First-principles data

According to LDA+U+SOC, GdCuOSe (P4/nmm) has a maximum atom-resolved spin moment of 6.813 μ_B and a maximum on-site orbital magnetic moment (absolute value) of 0.014 μ_B.